Computed values

Formula & Space group & Case & Method & Remark & Result \\
\hline
SrPtZn6 & P4/mmm & - & DFT-r2SCAN & - & wavelength (dip in reflectance) 450 nm; reflectance (dip in reflectance) 62 % \\
K6U2Mo4O21 & P-1 & - & r2SCAN+SOC & - & r2SCAN gap with the coupling 2.16 eV \\
MnCrHf & Imma, no. 74 & - & DFT-r2SCAN & - & field gradient Vzz (Hf) 2.85 ×10²¹ V/m²; field gradient's asymmetry (Hf) 0.57; quadrupole coupling size (Hf) 232 MHz; highest NQR line (Hf) 48.1 MHz; field gradient Vzz (Cr) -1.71 ×10²¹ V/m²; field gradient's asymmetry (Cr) 0.07 \\
Y$_{4}$O & C2/c, no. 15 & - & r2SCAN+rVV10 & - & barrier to sliding 26.67 meV/Å²; barrier to sliding, at the harder gap if there are two 26.67 meV/Å² \\
Hf3ZrO8 & P1 & Zr vacancy, in the growth that favours it most & r2SCAN with HSE06 band edges & - & formation energy with Fermi level at valence band top (charge +1) 5.59 eV; formation energy with Fermi level at valence band top (charge 0) 6.76 eV; formation energy with Fermi level at valence band top (charge -1) 8.19 eV; formation energy with Fermi level at valence band top (charge -2) 9.85 eV; formation energy with Fermi level at valence band top (charge -3) 11.58 eV; formation energy with Fermi level at valence band top (charge -4) 13.44 eV \\
Ge4SeTe3 & P2/c & - & HSEsol & - & calculated band gap 0.67 eV \\
BaMgSe$_{2}$O$_{8}$ & R$\bar{3}$, no. 148 & - & DFT-r2SCAN & - & electronic permittivity 2.91; ionic permittivity 5.30; refractive index 1.71; birefringence 0.048; reflectance below the gap 0.068; electronic polarisability 15.3 Å³ per formula unit \\
CaSnB$_{2}$O$_{6}$ & R$\bar{3}$, no. 148 & O self-interstitial & r2SCAN with HSE06 band edges & further charges may be stable & transition level above valence band (+1/0) 0.89 eV; transition level below conduction band (+1/0) 4.99 eV; transition level above valence band (0/-1) 2.92 eV; transition level below conduction band (0/-1) 2.96 eV; transition level above valence band (-1/-2) 3.29 eV; transition level below conduction band (-1/-2) 2.59 eV \\
Al$_{2}$Au$_{2}$Zr(100) surface & P4/nmm, no. 129 & 4.1 Å thick & DFT-PBEsol & - & density of states within about 0.2 eV of the Fermi level 0.807 states/eV per atom \\
TiAmLiO$_{4}$ & P4/nmm, no. 129 & - & DFT-HSE06 & - & calculated band gap 1.89 eV \\
ZnRu$_{2}$Hf & P4/mmm, no. 123 & - & DFT-r2SCAN & - & nearest neighbours (Ru–Zn) 2.65 Å; nearest neighbours (Hf–Ru) 2.76 Å \\
Tb2Se3 & Fddd & - & r2SCAN+rVV10 & 4f moments left out & magnetic moment 0.00 μB per atom \\
AuMgSc$_{2}$ & P4/mmm, no. 123 & - & DFT-r2SCAN & - & mean Bader charge (Sc) 1.37 e; mean Bader charge (Mg) 1.10 e; mean Bader charge (Au) -2.98 e \\
PrTl3 & Pm-3m & - & DFT-r2SCAN & - & electrons per atom (filled shells, Pr 5d) 2.3; band centre from the Fermi level (filled shells, Pr 5d) -1.94 eV; electrons per atom (filled shells, Tl 6s) 1.4; band centre from the Fermi level (filled shells, Tl 6s) -6.20 eV; electrons per atom (filled shells, Tl 6p) 1.7; band centre from the Fermi level (filled shells, Tl 6p) -2.49 eV \\
TiGdNaO$_{4}$ & Pbcm, no. 57 & - & r2SCAN+U & - & formation energy -3.25 eV per atom \\
AgInP2Se6 & P-31c & Br on Se's site & r2SCAN+rVV10 with HSE06 band edges & - & transition level above valence band (+1/0) 0.88 eV; transition level below conduction band (+1/0) 0.57 eV; transition level above valence band (0/-1) 0.98 eV; transition level below conduction band (0/-1) 0.46 eV \\
Bi$_{2}$Sr$_{2}$Ba$_{2}$O & I4/mmm, no. 139 & - & r2SCAN+rVV10 & - & electrons per atom (filled shells, O 2p) 5.4; band centre from the valence band top (filled shells, O 2p) -3.05 eV \\
ScSb3Te6 & R-3m & - & r2SCAN+D4 & - & bulk modulus 27 GPa \\
PdNiCl$_{6}$ & P$\bar{3}$1c, no. 163 & - & r2SCAN+U+rVV10 & - & hole mass (in the ab plane) 5.4 m_e; hole mass (along c) 10 m_e \\
Si$_{0.73}$Al$_{0.27}$O$_{1.33}$N$_{0.35}$ glass & - & - & r2SCAN+rVV10 & a learned potential made the glass & harmonic heat capacity (500 K) 0.977 J/(g K); harmonic heat capacity (600 K) 1.04 J/(g K) \\
EuYbCu2Sb2 & P-3m1 & - & DFT-r2SCAN & - & magnetic moment 1.17 μB per atom \\
CrZnF$_{6}$ & R$\bar{3}$, no. 148 & under uniaxial strain of -2.4% in the [0001] direction & HISS & - & lowest optical phonon at the zone centre (negative if imaginary) 84.09 cm⁻¹ \\
Ta$_{1.5}$Nb$_{1.5}$Sn & Pm$\bar{3}$n, no. 223 & chemically disordered alloy & DFT-r2SCAN & - & mixing energy -0.2 meV/atom; interaction parameter -0.001 eV per shared site; net spin moment 0.00 μB/atom; density 11.82 g/cm³; volume above Vegard's law 0.0 % \\
C$_{12}$H$_{12}$N$_{2}$O$_{4}$ & P$\bar{1}$, no. 2 & - & r2SCAN+rVV10 & - & nearest neighbours (H–O) 1.04 Å; nearest neighbours (H–N) 1.05 Å; nearest neighbours (C–H) 1.07 Å; nearest neighbours (C–O) 1.23 Å; nearest neighbours (C–C) 1.37 Å \\